{"compound": "PuBr2F", "space_group": "P6_3/mmc", "method": "r2SCAN+rVV10", "absolute value of the spin moment μS at the Pu site (SOC included) [Bohr magnetons]": 4.29, "total spin magnetic moment with spin-orbit coupling [μB per formula unit]": 4.84}
{"compound": "LaInGeS4", "space_group": "P2_1", "method": "r2SCAN+rVV10 and r2SCAN", "C46 [GPa]": 0.3}
{"compound": "RbScSe2", "space_group": "P63/mmc", "method": "r2SCAN+rVV10", "mean atomic volume [Å³ per atom]": 27.1}
{"compound": "Sc5ZrAu4 intermetallic", "space_group": "P4/mmm", "method": "DFT (r2SCAN)", "N(E) within ~0.2 eV of EF [states/eV per atom]": 0.791}
{"compound": "Li2ZnH4 (lithium zinc hydride)", "space_group": "Pnma", "method": "hybrid DFT (HSE06)", "calculated Eg [eV]": 4.41}
{"compound": "ScAlTa2O8", "space_group": "Cmmm", "method": "r2SCAN+rVV10", "calculated Eg [eV]": 2.84}
{"compound": "stannite Cu2BeSnS4", "system": "Sb dopant on a Sn site", "method": "r2SCAN with HSE06 band edges", "zero-phonon line for electron capture in charge state +1 [eV]": 0.71, "dFC (electron capture, initial charge state +1) [eV]": 0.23, "mean energy of the phonons coupled to electron capture by a center of charge +1 [meV]": 40, "lower bound on the Huang–Rhys factor S for electron capture in charge state +1": 5.7, "classical electron capture barrier for charge state +1 [eV]": 0.26, "peak emission energy Eem for electron capture at charge +1 (if radiative) [eV]": 0.49}
{"compound": "Rb2NaVOF5", "space_group": "I4mm", "method": "r2SCAN+U", "maximum phonon frequency [cm⁻¹]": 968, "highest longitudinal-optic mode frequency at the Brillouin zone centre [cm⁻¹]": 968, "phonon band center [cm⁻¹]": 249, "ΘD from the first moment of the phonon DOS [K]": 478, "maximum phonon gap [cm⁻¹]": 372, "E_ZPE [meV atom⁻¹]": 46.4}
{"compound": "Zr2Co2Cu intermetallic", "space_group": "Immm", "method": "DFT (PBEsol)", "formation energy from the elements [eV/atom]": -0.31}
{"compound": "NaGe2SiP3", "space_group": "Pmc2_1", "method": "hybrid DFT (HSE06)", "calculated Eg [eV]": 2.10}
{"compound": "B8 MgTe", "method": "an optimally tuned hybrid (PBE-based, with a spin-orbit correction)", "calculated Eg,dir − Eg,fund (OT hybrid functional) [eV]": 1.36}
{"compound": "BiPO4(0001)/La2O2Se(0001) interface", "method": "r2SCAN+rVV10 with HSE06 band edges", "valence band offset Ev(film) − Ev(substrate) [eV]": -3.09}
{"compound": "ScTe2 (scandium telluride)", "space_group": "Cmcm", "method": "r2SCAN+rVV10", "N_3d(EF) of Sc in states/(eV·Sc atom)": 0.20, "N_5s(EF) of Te in states/(eV·Te atom)": 0.013, "N_5p(EF) of Te in states/(eV·Te atom)": 0.17}
{"compound": "CH4O7P2Pu", "space_group": "P-1", "method": "r2SCAN+rVV10 shifted to the HSE06 gap", "static refractive index n(0)": 1.77, "optical dielectric constant": 3.12, "n(589 nm)": 1.80, "static electronic birefringence": 0.064, "birefringence at 589 nm": 0.074, "Abbe number (νd)": 28}
{"compound": "CaLa2CoBi intermetallic", "space_group": "P4/mmm", "method": "r2SCAN+rVV10", "remark": "metallic, and in good metals electrons carry most of the heat", "Pugh's ratio B/G": 1.54, "longitudinal elastic wave velocity (vl) [km/s]": 3.74, "transverse sound velocity [km/s]": 2.21, "average acoustic velocity [km/s]": 2.45, "Debye characteristic temperature [K]": 238, "minimum lattice thermal conductivity κ_min [W/mK]": 0.49}
{"compound": "Cs3RbV2O7", "space_group": "C2/m", "method": "DFT (r2SCAN)", "electron DOS mass mde [mₑ]": 3.9, "effective density of states in the conduction band at room temperature [cm^-3]": 1.9e+20, "CB1–CB2 separation [eV]": 0.00, "hole mass [mₑ]": 12, "valence-band density-of-states effective mass [mₑ]": 9.5, "effective valence band density of states (300 K) [cm^-3]": 7.3e+20}